First-principles data

With DFT (PBEsol), we obtain for MgZnO2 (Cmmm) a cell volume V (16 atoms) of 198.2 Å³.

With DFT (r2SCAN), we obtain for KCd2Hg2As3 (R-3m) a cell volume V (hexagonal axes) of 649.4 Å³, a number of formula units Z of 3 and a volume per atom of 27.06 Å³.